DFT results

Y6As3PSe2 in C2/m | r2SCAN meta-GGA | plasma energy ħω_p: 4.12 eV | r.m.s. Fermi speed: 7.89 ×10⁵ m/s | product of resistivity and mean free path: 23.4 ×10⁻¹⁶ Ω m² | smallest principal plasma frequency: 3.99 eV | Drude plasma energy (maximum over directions): 4.25 eV | ρλ product along the best axis: 21.9 ×10⁻¹⁶ Ω m²
Np2N3 in Ia-3 | r2SCAN meta-GGA | plasma energy ħω_p: 0.57 eV | r.m.s. Fermi speed: 0.85 ×10⁵ m/s | product of resistivity and mean free path: 140 ×10⁻¹⁶ Ω m² | current spin polarisation P: 100 %
NiAu2Zn2 in C2/m | r2SCAN meta-GGA | plasma energy ħω_p: 6.86 eV | r.m.s. Fermi speed: 8.49 ×10⁵ m/s | product of resistivity and mean free path: 9.07 ×10⁻¹⁶ Ω m² | smallest principal plasma frequency: 6.51 eV | Drude plasma energy (maximum over directions): 7.06 eV | ρλ product along the best axis: 8.85 ×10⁻¹⁶ Ω m²
Sr2MgIr2 in Immm | r2SCAN meta-GGA | plasma energy ħω_p: 3.73 eV | r.m.s. Fermi speed: 4.91 ×10⁵ m/s | product of resistivity and mean free path: 19.0 ×10⁻¹⁶ Ω m² | smallest principal plasma frequency: 2.67 eV | Drude plasma energy (maximum over directions): 4.99 eV | ρλ product along the best axis: 11.5 ×10⁻¹⁶ Ω m²
Nb3Fe8Al in P3m1 | r2SCAN meta-GGA | plasma energy ħω_p: 2.23 eV | r.m.s. Fermi speed: 1.84 ×10⁵ m/s | product of resistivity and mean free path: 20.2 ×10⁻¹⁶ Ω m² | smallest principal plasma frequency: 2.20 eV | Drude plasma energy (maximum over directions): 2.25 eV | ρλ product along the best axis: 19.9 ×10⁻¹⁶ Ω m²
BaCoGa3 in Pm-3m | r2SCAN meta-GGA | plasma energy ħω_p: 1.82 eV | r.m.s. Fermi speed: 3.56 ×10⁵ m/s | product of resistivity and mean free path: 59.6 ×10⁻¹⁶ Ω m²
YCu2As2O4Se2 in C2/m | r2SCAN meta-GGA | plasma energy ħω_p: 1.74 eV | r.m.s. Fermi speed: 2.89 ×10⁵ m/s | product of resistivity and mean free path: 47.4 ×10⁻¹⁶ Ω m² | smallest principal plasma frequency: 0.10 eV | Drude plasma energy (maximum over directions): 2.18 eV | ρλ product along the best axis: 29.9 ×10⁻¹⁶ Ω m²
La2MnPd3Sb4 in P-4m2 | r2SCAN meta-GGA | plasma energy ħω_p: 2.91 eV | r.m.s. Fermi speed: 5.03 ×10⁵ m/s | product of resistivity and mean free path: 34.5 ×10⁻¹⁶ Ω m² | smallest principal plasma frequency: 0.82 eV | Drude plasma energy (maximum over directions): 3.52 eV | ρλ product along the best axis: 23.9 ×10⁻¹⁶ Ω m²
TaW3 in Cmcm | r2SCAN meta-GGA | plasma energy ħω_p: 6.22 eV | r.m.s. Fermi speed: 8.38 ×10⁵ m/s | product of resistivity and mean free path: 11.5 ×10⁻¹⁶ Ω m² | smallest principal plasma frequency: 5.49 eV | Drude plasma energy (maximum over directions): 6.67 eV | ρλ product along the best axis: 10.6 ×10⁻¹⁶ Ω m²
MgFeRh in P4/nmm | r2SCAN meta-GGA | plasma energy ħω_p: 4.85 eV | r.m.s. Fermi speed: 6.54 ×10⁵ m/s | product of resistivity and mean free path: 15.3 ×10⁻¹⁶ Ω m² | smallest principal plasma frequency: 4.79 eV | Drude plasma energy (maximum over directions): 4.88 eV | ρλ product along the best axis: 13.7 ×10⁻¹⁶ Ω m²
CaNi2Zn2 in I4/mmm | r2SCAN meta-GGA | plasma energy ħω_p: 4.05 eV | r.m.s. Fermi speed: 5.10 ×10⁵ m/s | product of resistivity and mean free path: 16.8 ×10⁻¹⁶ Ω m² | smallest principal plasma frequency: 3.24 eV | Drude plasma energy (maximum over directions): 4.39 eV | ρλ product along the best axis: 15.2 ×10⁻¹⁶ Ω m²
PdGaSb in F-43m | r2SCAN meta-GGA | plasma energy ħω_p: 6.27 eV | r.m.s. Fermi speed: 9.77 ×10⁵ m/s | product of resistivity and mean free path: 12.5 ×10⁻¹⁶ Ω m²
Ba4Se3Br in I4/mmm | r2SCAN+rVV10 | plasma energy ħω_p: 2.85 eV | r.m.s. Fermi speed: 6.30 ×10⁵ m/s | product of resistivity and mean free path: 38.4 ×10⁻¹⁶ Ω m² | smallest principal plasma frequency: 2.58 eV | Drude plasma energy (maximum over directions): 2.98 eV | ρλ product along the best axis: 35.0 ×10⁻¹⁶ Ω m²
La2CeNiPt2Sn3 in Amm2 | r2SCAN meta-GGA | plasma energy ħω_p: 2.19 eV | r.m.s. Fermi speed: 3.35 ×10⁵ m/s | product of resistivity and mean free path: 36.7 ×10⁻¹⁶ Ω m² | smallest principal plasma frequency: 1.80 eV | Drude plasma energy (maximum over directions): 2.71 eV | ρλ product along the best axis: 24.8 ×10⁻¹⁶ Ω m²
MgCu3 in Pm-3m | r2SCAN meta-GGA | plasma energy ħω_p: 8.78 eV | r.m.s. Fermi speed: 11.3 ×10⁵ m/s | product of resistivity and mean free path: 7.32 ×10⁻¹⁶ Ω m²
Y3Co2Ga in P4/mmm | r2SCAN meta-GGA | plasma energy ħω_p: 3.24 eV | r.m.s. Fermi speed: 4.46 ×10⁵ m/s | product of resistivity and mean free path: 22.2 ×10⁻¹⁶ Ω m² | smallest principal plasma frequency: 0.84 eV | Drude plasma energy (maximum over directions): 3.93 eV | ρλ product along the best axis: 15.4 ×10⁻¹⁶ Ω m²
CaMgAu in P4/nmm | r2SCAN meta-GGA | plasma energy ħω_p: 5.30 eV | r.m.s. Fermi speed: 6.91 ×10⁵ m/s | product of resistivity and mean free path: 12.9 ×10⁻¹⁶ Ω m² | smallest principal plasma frequency: 4.13 eV | Drude plasma energy (maximum over directions): 5.79 eV | ρλ product along the best axis: 10.8 ×10⁻¹⁶ Ω m²
MgZr3P4 in P2/c | r2SCAN meta-GGA | plasma energy ħω_p: 3.86 eV | r.m.s. Fermi speed: 5.30 ×10⁵ m/s | product of resistivity and mean free path: 19.0 ×10⁻¹⁶ Ω m² | smallest principal plasma frequency: 3.53 eV | Drude plasma energy (maximum over directions): 4.06 eV | ρλ product along the best axis: 16.0 ×10⁻¹⁶ Ω m²
PtSn4-type IrSn4 | r2SCAN meta-GGA | plasma energy ħω_p: 4.38 eV | r.m.s. Fermi speed: 7.19 ×10⁵ m/s | product of resistivity and mean free path: 19.9 ×10⁻¹⁶ Ω m² | smallest principal plasma frequency: 3.90 eV | Drude plasma energy (maximum over directions): 4.63 eV | ρλ product along the best axis: 18.1 ×10⁻¹⁶ Ω m²
La4Pd12Ge in Im-3m | r2SCAN meta-GGA | plasma energy ħω_p: 3.38 eV | r.m.s. Fermi speed: 5.57 ×10⁵ m/s | product of resistivity and mean free path: 26.0 ×10⁻¹⁶ Ω m²
BaMnIrP2 in I-4m2 | r2SCAN meta-GGA | plasma energy ħω_p: 1.66 eV | r.m.s. Fermi speed: 2.81 ×10⁵ m/s | product of resistivity and mean free path: 55.3 ×10⁻¹⁶ Ω m² | smallest principal plasma frequency: 1.60 eV | Drude plasma energy (maximum over directions): 1.70 eV | ρλ product along the best axis: 47.9 ×10⁻¹⁶ Ω m²
Ti2PtP2 in P63/mmc | r2SCAN meta-GGA | plasma energy ħω_p: 2.45 eV | r.m.s. Fermi speed: 3.05 ×10⁵ m/s | product of resistivity and mean free path: 28.1 ×10⁻¹⁶ Ω m² | smallest principal plasma frequency: 2.42 eV | Drude plasma energy (maximum over directions): 2.51 eV | ρλ product along the best axis: 27.0 ×10⁻¹⁶ Ω m²
NiVSe4 in P2/m | r2SCAN+rVV10 | plasma energy ħω_p: 2.48 eV | r.m.s. Fermi speed: 3.59 ×10⁵ m/s | product of resistivity and mean free path: 30.7 ×10⁻¹⁶ Ω m² | smallest principal plasma frequency: 1.77 eV | Drude plasma energy (maximum over directions): 2.94 eV | ρλ product along the best axis: 22.6 ×10⁻¹⁶ Ω m²
Fe2RhPt in P4/mmm | r2SCAN meta-GGA | plasma energy ħω_p: 4.33 eV | r.m.s. Fermi speed: 4.37 ×10⁵ m/s | product of resistivity and mean free path: 12.0 ×10⁻¹⁶ Ω m² | smallest principal plasma frequency: 3.31 eV | Drude plasma energy (maximum over directions): 5.87 eV | ρλ product along the best axis: 6.68 ×10⁻¹⁶ Ω m²
SrNi2Sb2 in P4/nmm | r2SCAN meta-GGA | plasma energy ħω_p: 3.99 eV | r.m.s. Fermi speed: 4.51 ×10⁵ m/s | product of resistivity and mean free path: 15.0 ×10⁻¹⁶ Ω m² | smallest principal plasma frequency: 2.50 eV | Drude plasma energy (maximum over directions): 4.55 eV | ρλ product along the best axis: 11.9 ×10⁻¹⁶ Ω m²
Ni2CrSe4 in Imma | r2SCAN meta-GGA | plasma energy ħω_p: 2.50 eV | r.m.s. Fermi speed: 3.36 ×10⁵ m/s | product of resistivity and mean free path: 29.0 ×10⁻¹⁶ Ω m² | smallest principal plasma frequency: 2.26 eV | Drude plasma energy (maximum over directions): 2.72 eV | ρλ product along the best axis: 23.5 ×10⁻¹⁶ Ω m²
Ba8As5Se in I-4 | r2SCAN+rVV10 | plasma energy ħω_p: 1.21 eV | r.m.s. Fermi speed: 1.46 ×10⁵ m/s | product of resistivity and mean free path: 57.3 ×10⁻¹⁶ Ω m² | smallest principal plasma frequency: 1.18 eV | Drude plasma energy (maximum over directions): 1.27 eV | ρλ product along the best axis: 49.9 ×10⁻¹⁶ Ω m²
Ba2Ca6Ir in Fm-3m | r2SCAN meta-GGA | plasma energy ħω_p: 2.32 eV | r.m.s. Fermi speed: 3.24 ×10⁵ m/s | product of resistivity and mean free path: 32.4 ×10⁻¹⁶ Ω m² | current spin polarisation P: -45 %
Sc3InO2 in Pmmn | r2SCAN meta-GGA | plasma energy ħω_p: 1.70 eV | r.m.s. Fermi speed: 2.44 ×10⁵ m/s | product of resistivity and mean free path: 48.9 ×10⁻¹⁶ Ω m² | smallest principal plasma frequency: 1.06 eV | Drude plasma energy (maximum over directions): 2.40 eV | ρλ product along the best axis: 31.6 ×10⁻¹⁶ Ω m²
PuRu2 in Fd-3m | r2SCAN meta-GGA | plasma energy ħω_p: 3.61 eV | r.m.s. Fermi speed: 2.52 ×10⁵ m/s | product of resistivity and mean free path: 13.1 ×10⁻¹⁶ Ω m² | current spin polarisation P: -49 %
CoPt2Sn4 in R-3m | r2SCAN meta-GGA | plasma energy ħω_p: 3.82 eV | r.m.s. Fermi speed: 5.98 ×10⁵ m/s | product of resistivity and mean free path: 21.8 ×10⁻¹⁶ Ω m² | smallest principal plasma frequency: 2.24 eV | Drude plasma energy (maximum over directions): 4.40 eV | ρλ product along the best axis: 16.8 ×10⁻¹⁶ Ω m²
Ti4Ir5Al in P4/mmm | r2SCAN meta-GGA | plasma energy ħω_p: 4.92 eV | r.m.s. Fermi speed: 3.57 ×10⁵ m/s | product of resistivity and mean free path: 7.97 ×10⁻¹⁶ Ω m² | smallest principal plasma frequency: 1.57 eV | Drude plasma energy (maximum over directions): 5.92 eV | ρλ product along the best axis: 5.63 ×10⁻¹⁶ Ω m²